crystal; symmetry; functional; bulk elastic modulus [GPa]
Sc5RuRh4; P4/mmm; r2SCAN; 151
BeZnSi2Sb4; I-4; PBEsol; 59